First-principles data

## NH4BPO4F (space group P213)
DFT-r2SCAN results
electrons per atom (filled shells, N 2p): 4.2
band centre from the valence band top (filled shells, N 2p): -6.57 eV
electrons per atom (filled shells, H 1s): 0.4
band centre from the valence band top (filled shells, H 1s): -6.59 eV
electrons per atom (filled shells, B 2p): 1.0
band centre from the valence band top (filled shells, B 2p): -6.01 eV

## K<sub>2</sub>CaMg<sub>5</sub>Si<sub>8</sub>O<sub>22</sub>(OH)<sub>2</sub> (space group C2, #5)
DFT-r2SCAN results
electrons per atom (filled shells, O 2p): 5.3
band centre from the valence band top (filled shells, O 2p): -2.87 eV

## Ag<sub>3</sub>In<sub>3</sub>Ga<sub>8</sub> (space group Immm, #71)
DFT-r2SCAN results
electrons per atom (filled shells, Ga 4s): 1.2
band centre from the Fermi level (filled shells, Ga 4s): -6.12 eV
electrons per atom (filled shells, Ga 4p): 2.1
band centre from the Fermi level (filled shells, Ga 4p): -3.75 eV

## Ba<sub>3</sub>Au<sub>2</sub>Al<sub>9</sub> (space group Immm, #71)
DFT-r2SCAN results
electrons per atom (filled shells, Ba 5p): 5.9
band centre from the Fermi level (filled shells, Ba 5p): -13.86 eV
electrons per atom (filled shells, Au 5d): 9.6
band centre from the Fermi level (filled shells, Au 5d): -5.85 eV
electrons per atom (filled shells, Al 3p): 2.5
band centre from the Fermi level (filled shells, Al 3p): -3.16 eV

## Tl<sub>2</sub>HfBr<sub>2</sub>Cl<sub>4</sub> (space group C2/m, #12)
r²SCAN+rVV10 results
electrons per atom (filled shells, Cl 3p): 5.4
band centre from the valence band top (filled shells, Cl 3p): -1.85 eV

## C12H10N4O3 (space group P-1)
r²SCAN+rVV10 results
electrons per atom (filled shells, N 2p): 3.2
band centre from the valence band top (filled shells, N 2p): -5.61 eV

## Pu2Rh3Ga (space group R-3m)
DFT-r2SCAN results
electrons per atom (filled shells, Ga 4s): 1.0
band centre from the Fermi level (filled shells, Ga 4s): -7.44 eV
electrons per atom (filled shells, Ga 4p): 2.0
band centre from the Fermi level (filled shells, Ga 4p): -3.15 eV

## La3PdPt2Pb3 (space group P-62m)
DFT-r2SCAN results
electrons per atom (filled shells, Pt 5d): 9.0
band centre from the Fermi level (filled shells, Pt 5d): -3.35 eV
electrons per atom (filled shells, Pb 6s): 1.5
band centre from the Fermi level (filled shells, Pb 6s): -8.93 eV
electrons per atom (filled shells, Pb 6p): 2.6
band centre from the Fermi level (filled shells, Pb 6p): -2.58 eV

## AuSe<sub>6</sub>Cl<sub>2</sub> (space group P-1, #2)
r²SCAN+rVV10 results
electrons per atom (filled shells, Au 5d): 9.4
band centre from the valence band top (filled shells, Au 5d): -4.12 eV
electrons per atom (filled shells, Se 4p): 4.0
band centre from the valence band top (filled shells, Se 4p): -3.70 eV
electrons per atom (filled shells, Cl 3p): 5.5
band centre from the valence band top (filled shells, Cl 3p): -3.08 eV

## La2AlSi3 (space group Imm2)
DFT-r2SCAN results
electrons per atom (filled shells, Si 3p): 2.8
band centre from the Fermi level (filled shells, Si 3p): -3.53 eV

## Ba4SiAs4 (space group P42/nmc)
r²SCAN+rVV10 results
electrons per atom (filled shells, Ba 5p): 6.0
band centre from the valence band top (filled shells, Ba 5p): -13.28 eV
electrons per atom (filled shells, Si 3p): 2.6
electrons per atom (filled shells, As 4s): 1.7
band centre from the valence band top (filled shells, As 4s): -9.65 eV
electrons per atom (filled shells, As 4p): 4.6

## LaFeSb<sub>2</sub> (space group Pmma, #51)
DFT-r2SCAN results
electrons per atom (filled shells, Sb 5s): 1.6
band centre from the Fermi level (filled shells, Sb 5s): -9.69 eV
electrons per atom (filled shells, Sb 5p): 3.6
band centre from the Fermi level (filled shells, Sb 5p): -3.08 eV

## Pd<sub>5</sub>Bi<sub>2</sub>Se<sub>2</sub> (space group C2/m, #12)
DFT-r2SCAN results
electrons per atom (filled shells, Pd 4d): 9.2
band centre from the Fermi level (filled shells, Pd 4d): -3.11 eV
electrons per atom (filled shells, Bi 6s): 1.8
band centre from the Fermi level (filled shells, Bi 6s): -11.09 eV
electrons per atom (filled shells, Bi 6p): 2.9
band centre from the Fermi level (filled shells, Bi 6p): -3.45 eV

## ZrTa2P (space group Cmcm)
DFT-r2SCAN results
electrons per atom (filled shells, Zr 4d): 3.1
band centre from the Fermi level (filled shells, Zr 4d): -2.00 eV
electrons per atom (filled shells, Ta 5d): 4.1
band centre from the Fermi level (filled shells, Ta 5d): -2.24 eV
electrons per atom (filled shells, P 3p): 3.6
band centre from the Fermi level (filled shells, P 3p): -4.99 eV

## Ta6Cr3Fe3C2 (space group Imm2)
DFT-r2SCAN results
electrons per atom (filled shells, C 2p): 3.3
band centre from the Fermi level (filled shells, C 2p): -4.67 eV

## CrTeSe<sub>4</sub> (space group P2/m, #10)
r²SCAN+rVV10 results
electrons per atom (filled shells, Cr 3d): 4.8
band centre from the Fermi level (filled shells, Cr 3d): -2.14 eV
electrons per atom (filled shells, Te 5s): 1.9
band centre from the Fermi level (filled shells, Te 5s): -12.04 eV
electrons per atom (filled shells, Te 5p): 3.2
electrons per atom (filled shells, Se 4p): 4.4

## YCo<sub>2</sub>Ge<sub>2</sub> (space group P4/nmm, #129)
DFT-r2SCAN results
electrons per atom (filled shells, Y 4d): 2.1
band centre from the Fermi level (filled shells, Y 4d): -2.78 eV
electrons per atom (filled shells, Co 3d): 7.9
band centre from the Fermi level (filled shells, Co 3d): -1.78 eV
electrons per atom (filled shells, Ge 4s): 1.4
band centre from the Fermi level (filled shells, Ge 4s): -9.14 eV

## KAl(BH<sub>4</sub>)<sub>4</sub> (space group Fddd, #70)
DFT-r2SCAN results
electrons per atom (filled shells, K 3p): 6.0
band centre from the valence band top (filled shells, K 3p): -10.90 eV
electrons per atom (filled shells, Al 3p): 1.3
band centre from the valence band top (filled shells, Al 3p): -4.81 eV
electrons per atom (filled shells, B 2p): 2.8
band centre from the valence band top (filled shells, B 2p): -1.10 eV

## C4H4N4O2Zn (space group P21/c)
r²SCAN+rVV10 results
electrons per atom (filled shells, N 2p): 3.4
band centre from the valence band top (filled shells, N 2p): -3.65 eV
electrons per atom (filled shells, H 1s): 0.7
band centre from the valence band top (filled shells, H 1s): -4.52 eV

## GaAm2SbO7 (space group Imma)
DFT-r2SCAN results
electrons per atom (filled shells, Am 5f): 6.3
band centre from the valence band top (filled shells, Am 5f): -1.04 eV
electrons per atom (filled shells, Sb 5s): 0.7
band centre from the valence band top (filled shells, Sb 5s): -10.13 eV
electrons per atom (filled shells, Sb 5p): 1.1
band centre from the valence band top (filled shells, Sb 5p): -6.95 eV

## Rh<sub>2</sub>IrGa<sub>4</sub> (space group Cmmm, #65)
DFT-r2SCAN results
electrons per atom (filled shells, Rh 4d): 8.4
band centre from the Fermi level (filled shells, Rh 4d): -3.06 eV
electrons per atom (filled shells, Ir 5d): 8.2
band centre from the Fermi level (filled shells, Ir 5d): -2.97 eV
electrons per atom (filled shells, Ga 4s): 1.0
band centre from the Fermi level (filled shells, Ga 4s): -7.71 eV

## FeIn<sub>3</sub>Ti<sub>2</sub>O<sub>10</sub> (space group P2<sub>1</sub>, #4)
r²SCAN+U results
electrons per atom (filled shells, Ti 3d): 1.9
band centre from the valence band top (filled shells, Ti 3d): -3.38 eV
electrons per atom (filled shells, O 2p): 5.0
band centre from the valence band top (filled shells, O 2p): -2.52 eV

## Tl<sub>2</sub>HfI<sub>4</sub>Cl<sub>2</sub> (space group C2/m, #12)
r²SCAN+rVV10 results
electrons per atom (filled shells, Tl 6s): 2.0
band centre from the valence band top (filled shells, Tl 6s): -4.06 eV
electrons per atom (filled shells, Tl 6p): 0.8
electrons per atom (filled shells, Hf 5d): 2.6
electrons per atom (filled shells, I 5p): 5.2
band centre from the valence band top (filled shells, I 5p): -1.44 eV

## PtRhSbO<sub>6</sub> (space group P-31c, #163)
DFT-r2SCAN results
electrons per atom (filled shells, Sb 5p): 1.0
band centre from the valence band top (filled shells, Sb 5p): -6.36 eV
electrons per atom (filled shells, O 2p): 4.9
band centre from the valence band top (filled shells, O 2p): -4.38 eV